{"formula": "AlPt2Zr2Sb", "sg": "I-42d, tetragonal", "xc": "r2SCAN meta-GGA", "remark": "signs depend on the cell's orientation", "piezoelectric stress constant (e14) [C/m²]": -0.22, "piezoelectric stress constant (e36) [C/m²]": -0.18}
{"formula": "CdZn3O4", "sg": "P3m1", "xc": "r2SCAN meta-GGA", "remark": "signs depend on the cell's orientation", "piezoelectric stress constant (e15) [C/m²]": -0.62, "piezoelectric stress constant (e22) [C/m²]": 0.12, "piezoelectric stress constant (e31) [C/m²]": -0.52, "piezoelectric stress constant (e33) [C/m²]": 1.14}
{"formula": "BiGa3B4O12", "sg": "R32, rhombohedral", "xc": "r2SCAN meta-GGA", "remark": "signs depend on the cell's orientation", "piezoelectric stress constant (e11) [C/m²]": 0.41, "piezoelectric stress constant (e14) [C/m²]": -0.23}
{"formula": "GaPTeSe3", "sg": "P1, triclinic", "xc": "r²SCAN+rVV10 and r²SCAN", "remark": "signs depend on the cell's orientation", "piezoelectric stress constant (e31) [C/m²]": -0.01, "piezoelectric stress constant (e32) [C/m²]": 0.03, "piezoelectric stress constant (e33) [C/m²]": 0.03, "piezoelectric stress constant (e34) [C/m²]": 0.07, "piezoelectric stress constant (e35) [C/m²]": 0.07, "piezoelectric stress constant (e36) [C/m²]": -0.07}